Calculated properties

compound & symmetry & theory & electronic band gap E$_{g}$ at the r²SCAN+SOC level [eV] \\
\hline
Bi2PTe3IBr2 & Cm & r2SCAN with spin-orbit coupling & 0.36 \\